B4C (Cm), As on C's site, site 2a at 0.2 0 0.99 by r2SCAN with HSE06 band edges -> transition level above valence band (+1/-1) 3.18 eV, transition level below conduction band (+1/-1) 0.62 eV
BaThBr6 (Pmma), Ba on Th's site by r2SCAN+rVV10 with HSE06 band edges (remark: further charges may be stable) -> transition level above valence band (-1/-2) 1.11 eV, transition level below conduction band (-1/-2) 2.88 eV
Na2AuSb (No. 63), interstitial Au (Au_{i}) by r2SCAN+rVV10 with HSE06 band edges -> transition level above valence band (+1/0) 0.66 eV, transition level below conduction band (+1/0) 0.01 eV
YScO2Se (No. 11), O-on-Se antisite (O_{Se}) by r2SCAN with HSE06 band edges -> transition level above valence band (+1/0) 0.20 eV, transition level below conduction band (+1/0) 3.05 eV, transition level above valence band (0/-1) 2.83 eV, transition level below conduction band (0/-1) 0.41 eV
rutile (TiO2), Pd-on-Ti substitution (Pd_{Ti}) by HSE06 (remark: further charges may be stable) -> transition level above valence band (0/-1) 1.92 eV, transition level below conduction band (0/-1) 1.49 eV, transition level above valence band (-1/-2) 2.13 eV, transition level below conduction band (-1/-2) 1.27 eV, transition level above valence band (-2/-3) 3.19 eV, transition level below conduction band (-2/-3) 0.21 eV
AgCu2PS4 (No. 31), interstitial Cu (Cu_{i}) by HSE06 -> transition level above valence band (+1/-1) 1.79 eV, transition level below conduction band (+1/-1) 0.64 eV
melt-quenched amorphous Ta2O5, F interstitial (F_{i}), averaged over sites by HSE06 (remark: this method failed its lab check; a learned potential made the glass) -> transition level above valence band (0/-1) 0.97 eV, transition level below conduction band (0/-1) 3.91 eV
AgNb3O8 (No. 72), Nb-on-Ag antisite (Nb_{Ag}) by DD-RSH-CAM -> transition level above valence band (+4/+3) 2.66 eV, transition level below conduction band (+4/+3) 1.11 eV
15R-SiC (No. 160), As-on-Si substitution (As_{Si}), crystallographic site 3a located at 0, 0, 0.27 by r2SCAN with HSE06 band edges -> transition level above valence band (+1/0) 2.81 eV, transition level below conduction band (+1/0) 0.05 eV; vs experimental value: SiC (4H, P63mc): defect level below the conduction band = 67 meV (for As, donor, hexagonal site, Hall effect), defect level below the conduction band = 66.8 meV (for As, donor, hexagonal site)
CaF2 (No. 225), Y–Na defect pair (Y_{Ca}–Na_{Ca}) by r²SCAN (remark: the host may rearrange around Na_Ca–Y_Ca(-2)) -> transition level above valence band (0/-2) 8.08 eV
Li3NbO4 (I-43m), Cl on O's site, site 24g at 0.12 0.12 0.64 by HSE06 -> transition level above valence band (+1/0) 4.38 eV, transition level below conduction band (+1/0) 1.26 eV, transition level above valence band (0/-1) 4.73 eV, transition level below conduction band (0/-1) 0.91 eV
Ca2SiB2O7 (P-421m), Si on B's site by HSE06 -> transition level above valence band (+1/-1) 5.51 eV, transition level below conduction band (+1/-1) 2.21 eV, transition level above valence band (-1/-3) 6.50 eV, transition level below conduction band (-1/-3) 1.22 eV
RuP3 (No. 2), S-on-P substitution (S_{P}), 2i position, fractional coordinates 0.18, 0.05, 0.94 by r2SCAN with HSE06 band edges (remark: further charges may be stable) -> transition level above valence band (+1/0) 1.91 eV, transition level below conduction band (+1/0) 0.02 eV
Ca3In2As4 (No. 58), La-on-Ca substitution (La_{Ca}), 4g site at (0.28, 0.2, 0) by HSE06 -> transition level above valence band (+1/0) 0.88 eV, transition level below conduction band (+1/0) 0.00 eV
monoclinic HfO2 (No. 14), Sr–Al defect pair (Sr_{Hf}–Al_{Hf}) by PBE0 (remark: the host may rearrange around Al_Hf–Sr_Hf(0); the host may rearrange around Al_Hf–Sr_Hf(-1)) -> transition level above valence band (0/-1) 1.02 eV
Y3CuGeSe7 (No. 173), Cu-on-Y antisite (Cu_{Y}) by HSE06 (remark: further charges may be stable) -> transition level above valence band (0/-1) 0.13 eV, transition level below conduction band (0/-1) 1.93 eV, transition level above valence band (-1/-2) 0.97 eV, transition level below conduction band (-1/-2) 1.10 eV
alpha-quartz SiO2, Mg–Hf defect pair (Mg_{Si}–Hf_{Si}) by HSE06 -> transition level above valence band (-1/-2) 3.62 eV, transition level below conduction band (-1/-2) 4.16 eV
In2S3 (No. 141), Cl-on-S substitution (Cl_{S}), 16h site at (0, 0.01, 0.08) by HSE06 (remark: further charges may be stable) -> transition level above valence band (+1/0) 1.85 eV, transition level below conduction band (+1/0) 0.02 eV
Sr2ZnPdO5 (No. 36), Pd-on-Zn antisite (Pd_{Zn}) by HSE06 (remark: further charges may be stable) -> transition level above valence band (+2/+1) 0.25 eV, transition level below conduction band (+2/+1) 1.67 eV
wurtzite-kesterite Ag2ZnSiS4, Si vacancy defect (Vac_{Si}) by HSE06 (remark: further charges may be stable) -> transition level above valence band (+2/+1) 0.87 eV, transition level below conduction band (+2/+1) 2.08 eV, transition level above valence band (+1/0) 0.92 eV, transition level below conduction band (+1/0) 2.03 eV, transition level above valence band (0/-2) 1.69 eV, transition level below conduction band (0/-2) 1.26 eV
CdZnTe2 (I-42d), Cd vacancy by r2SCAN+rVV10 with HSE06 band edges -> transition level above valence band (-1/-2) 0.60 eV, transition level below conduction band (-1/-2) 1.27 eV
melt-quenched amorphous La2O3, Mo-on-La substitution (Mo_{La}), averaged over sites by r²SCAN (remark: the same calculation in HSE06 failed its lab check; a learned potential made the glass) -> transition level above valence band (+3/+2) 1.83 eV, transition level above valence band (+2/+1) 2.23 eV, transition level above valence band (+1/0) 2.66 eV, transition level above valence band (0/-1) 3.16 eV, transition level above valence band (+1/-1) 2.91 eV
Na2PtH6 (No. 225), Nd-on-Na substitution (Nd_{Na}) by HSE06 (remark: 4f levels left out) -> transition level above valence band (+2/+1) 3.46 eV, transition level below conduction band (+2/+1) 1.14 eV, transition level above valence band (+1/0) 4.24 eV, transition level below conduction band (+1/0) 0.37 eV
K2TeI6 (P21/c), I vacancy, site 4e at 0.16 0.0 0.25 by r2SCAN+rVV10 with HSE06 band edges -> transition level above valence band (+1/0) 0.96 eV, transition level below conduction band (+1/0) 1.21 eV, transition level above valence band (0/-1) 1.51 eV, transition level below conduction band (0/-1) 0.66 eV
Au3SbS3 (R3c), S vacancy by HSE06 (remark: further charges may be stable) -> transition level above valence band (+2/0) 0.39 eV, transition level below conduction band (+2/0) 1.62 eV, transition level above valence band (0/-2) 1.61 eV, transition level below conduction band (0/-2) 0.40 eV
HfZrO4 (No. 7), Mg–Al defect pair (Mg_{Hf}–Al_{Zr}), ordered arrangement of the alloy atoms by r²SCAN (remark: the host may rearrange around Al_Zr–Mg_Hf(0); the host may rearrange around Al_Zr–Mg_Hf(-1); Al_Zr–Mg_Hf can rearrange into a lower defect) -> transition level above valence band (0/-1) 0.56 eV
monoclinic Na3ScF6, interstitial Sc (Sc_{i}) by r2SCAN with HSE06 band edges -> transition level above valence band (+1/0) 7.88 eV, transition level below conduction band (+1/0) 1.45 eV
Sr3Ga2P4 (No. 15), Sr vacancy defect (Vac_{Sr}), site (0.12, 0.37, 0.54), multiplicity 8, Wyckoff letter f by r2SCAN with HSE06 band edges (remark: further charges may be stable) -> transition level above valence band (+2/-2) 0.13 eV, transition level below conduction band (+2/-2) 1.65 eV